Computed values

According to r²SCAN+rVV10, Sr2IrP in P2_1/m has an average interband contribution to Im(ε) in the 800–2500 nm range of 14.